Simulation summary

Q: What does r2SCAN with spin–orbit coupling give for monoclinic strontium palladium tin oxide Sr2PdSn2O8 [#12]?
A: The SOC-induced valence-band spin splitting is 0.00 meV, the α (VB spin splitting) is 0.00 eV Å, the conduction-band spin splitting Δ_c is 0.00 meV and the linear spin-splitting coefficient of the conduction band is 0.00 eV Å.

Q: What does r2SCAN with spin–orbit coupling give for triclinic C12H22O4 [#2]?
A: The SOC-induced valence-band spin splitting is 0.00 meV, the α (VB spin splitting) is 0.00 eV Å, the conduction-band spin splitting Δ_c is 0.00 meV and the linear spin-splitting coefficient of the conduction band is 0.00 eV Å.